1. Sr2Mg3Cd [R-3m]: r²SCAN unsigned quadrupole coupling constant (QCC) of Mg 0.785 MHz, highest ν_NQR(Mg) 0.212 MHz, Vzz(Cd) 1.07 ×10²¹ V/m², asymmetry parameter of the electric field gradient at Cd 0.00
2. Nb-V-Ru compound Nb2VRu3 [Pmma]: r²SCAN unsigned quadrupole coupling constant (QCC) of V 1.69 MHz, highest ν_NQR(V) 0.353 MHz
3. Ba-Au-Zn-Al compound Ba2Au6ZnAl [R-3m]: r²SCAN unsigned quadrupole coupling constant (QCC) of Zn 18.7 MHz, highest ν_NQR(Zn) 5.60 MHz, Vzz(Al) 2.33 ×10²¹ V/m², asymmetry parameter of the electric field gradient at Al 0.00, unsigned quadrupole coupling constant (QCC) of Al 8.25 MHz, highest ν_NQR(Al) 2.47 MHz
4. ScInSeS [R3m]: r²SCAN unsigned quadrupole coupling constant (QCC) of S 1.74 MHz, highest ν_NQR(S) 0.871 MHz
5. yttrium titanium manganese germanide YTiMnGe2 [I-4m2]: r²SCAN unsigned quadrupole coupling constant (QCC) of Ge 37.6 MHz, highest ν_NQR(Ge) 5.86 MHz
6. Sr-Ir-Pd-Sn compound Sr2Ir3PdSn4 [P-4m2]: r²SCAN unsigned quadrupole coupling constant (QCC) of Pd 137 MHz, highest ν_NQR(Pd) 41.2 MHz
7. calcium palladium bismuth antimonide Ca2Pd4BiSb3 [P-4m2]: r²SCAN unsigned quadrupole coupling constant (QCC) of Bi 482 MHz, highest ν_NQR(Bi) 80.4 MHz
8. Nb3VMn2 [P4/mmm]: r²SCAN unsigned quadrupole coupling constant (QCC) of Mn 8.31 MHz, highest ν_NQR(Mn) 2.49 MHz
9. Ba5Sb2O2 [C2/m]: r²SCAN+rVV10 unsigned quadrupole coupling constant (QCC) of O 0.516 MHz, highest ν_NQR(O) 0.145 MHz
10. Hf-Ga-Al compound HfGa4Al [P21/m]: r²SCAN unsigned quadrupole coupling constant (QCC) of Al 9.97 MHz, highest ν_NQR(Al) 2.65 MHz
11. copper(II) niobate [C2/m]: r²SCAN+U unsigned quadrupole coupling constant (QCC) of Nb 56.6 MHz, highest ν_NQR(Nb) 9.05 MHz
12. indium oxide hydroxide [Pmn21]: r²SCAN unsigned quadrupole coupling constant (QCC) of H 0.145 MHz, highest ν_NQR(H) 0.111 MHz
13. CsZnSnCl5 [C2/c]: r²SCAN+rVV10 unsigned quadrupole coupling constant (QCC) of Zn 4.01 MHz, highest ν_NQR(Zn) 1.17 MHz, Vzz(Sn) -10.8 ×10²¹ V/m², asymmetry parameter of the electric field gradient at Sn 0.28
14. In3IBr2 [I4/mmm]: r²SCAN+rVV10 unsigned quadrupole coupling constant (QCC) of Br 0.701 MHz, highest ν_NQR(Br) 0.350 MHz
15. C10H22N2O [C2/c]: r²SCAN+rVV10 unsigned quadrupole coupling constant (QCC) of N 4.68 MHz, highest ν_NQR(N) 3.66 MHz
16. Ti4NbMn [C2/m]: r²SCAN unsigned quadrupole coupling constant (QCC) of Mn 22.7 MHz, highest ν_NQR(Mn) 6.82 MHz
17. Cs2NbBr4F2 [C2/m]: r²SCAN+rVV10 unsigned quadrupole coupling constant (QCC) of Nb 42.1 MHz, highest ν_NQR(Nb) 7.00 MHz, Vzz(F) 1.66 ×10²¹ V/m², asymmetry parameter of the electric field gradient at F 0.24
18. Gd2GaSbO7 [Imma]: r²SCAN unsigned quadrupole coupling constant (QCC) of Sb 175 MHz, highest ν_NQR(Sb) 51.6 MHz
19. LaPdPtAl [R3m]: r²SCAN unsigned quadrupole coupling constant (QCC) of Pd 144 MHz, highest ν_NQR(Pd) 43.2 MHz, Vzz(Al) 3.49 ×10²¹ V/m², asymmetry parameter of the electric field gradient at Al 0.00, unsigned quadrupole coupling constant (QCC) of Al 12.4 MHz, highest ν_NQR(Al) 3.71 MHz
20. CaV2O2F8 [C2/m]: r²SCAN+rVV10 unsigned quadrupole coupling constant (QCC) of V 2.61 MHz, highest ν_NQR(V) 0.534 MHz, Vzz(O) -1.73 ×10²¹ V/m², asymmetry parameter of the electric field gradient at O 0.35, unsigned quadrupole coupling constant (QCC) of O 1.07 MHz, highest ν_NQR(O) 0.315 MHz
21. Ba2Rh4InSn [P-3m1]: r²SCAN unsigned quadrupole coupling constant (QCC) of In 531 MHz, highest ν_NQR(In) 88.6 MHz, Vzz(Sn) 13.3 ×10²¹ V/m², asymmetry parameter of the electric field gradient at Sn 0.00
22. Cr(BF4)F [C2/c]: r²SCAN+U unsigned quadrupole coupling constant (QCC) of B 0.400 MHz, highest ν_NQR(B) 0.230 MHz
23. Ba-Sr-Rh-In compound BaSrRhIn [R3m]: r²SCAN+rVV10 unsigned quadrupole coupling constant (QCC) of In 334 MHz, highest ν_NQR(In) 55.7 MHz
24. Cu2AsSe2S [Cmc21]: r²SCAN unsigned quadrupole coupling constant (QCC) of As 110 MHz, highest ν_NQR(As) 55.1 MHz, Vzz(Se) 28.0 ×10²¹ V/m², asymmetry parameter of the electric field gradient at Se 0.35, Vzz(S) 13.9 ×10²¹ V/m², asymmetry parameter of the electric field gradient at S 0.26